Computed values

C7H7Cl5Ru [P-1, #2] by r2SCAN+rVV10 => effective mass of electrons 14.00 mₑ